orthorhombic MnFe$_{3}$PdPt$_{5}$ [Pmm2, #25] by DFT-PBEsol (remark: not the ground state) -> electronic DOS in a window of about ±0.2 eV centered on the Fermi energy 0.874 states/eV per atom, DOS spin polarization near E$_{F}$ -19.35 %, modulus of rigidity (Hill average) 90.44 GPa, modulus of elasticity (Hill average) 237.9 GPa, max. atomic spin moment m$_{s}$ 3.626 μB, VRH Poisson's ratio 0.315
MgZn2-type ErOs$_{2}$, 189Os Mössbauer spectrum by DFT (r2SCAN) -> mean IS (rel. to Ir-189 source) -1.40 mm/s
orthorhombic LaScO3 [Pnma], interstitial H, in the growth that favours it most by r2SCAN with HSE06 band edges -> formation energy in the +1 charge state with the Fermi level at the valence band maximum -1.57 eV, formation energy in the -1 charge state with the Fermi level at the valence band maximum 6.31 eV
hexagonal ordered Ta$_{0.5}$Nb$_{0.5}$N [P$\bar{6}$m2, #187] by phonons alone in PBEsol, at 300 K, with spin-orbit coupling -> electron-phonon resistivity at room temperature (SOC included) 42.09 micro-ohm cm, electronic mean free path ℓ at room temperature with spin–orbit interaction 19.4 nm
monoclinic Y$_{3}$AmS$_{6}$ [P2$_{1}$/m, #11] by r2SCAN shifted to the HSE06 gap -> n(589 nm) nearly ⊥ ab 1.98, RI at 589 nm (along b) 2.15, refractive index at 589 nm for light polarized at 4° to a 2.67
orthorhombic Sr$_{2}$PdO$_{3}$ [Immm, #71] by r2SCAN + SOC (remark: The undoped crystal's own electrons and holes change the coefficient by 10 μV/K or more up to 10¹⁹ per cm³ at 600 K and up to 10²⁰ at 900 K, and the second set's often at heavier doping and lower temperature too. Those values, of which some even have their sign reversed, hang on the gap, and on giving electrons and holes the same relaxation time. r2SCAN usually makes a gap too narrow. HSE06 gives these bands a gap of 2.03 eV) -> undoped conductivity σ divided by scattering time τ at room temperature 0.00021 ×10¹⁸ per Ω m s, undoped conductivity σ divided by scattering time τ at 600 K 0.14 ×10¹⁸ per Ω m s, undoped conductivity σ divided by scattering time τ at 900 K 1.4 ×10¹⁸ per Ω m s
hexagonal InRuAs [P$\bar{6}$2m, #189] by DFT-PBEsol -> lowest ω$_{opt}$(Γ) (< 0 if imaginary) -36.66 cm⁻¹
triclinic C$_{14}$H$_{4}$S$_{12}$ [P$\bar{1}$, #2], at 4 GPa by r2SCAN+D3(BJ)-ATM -> computed direct band gap 0.813 eV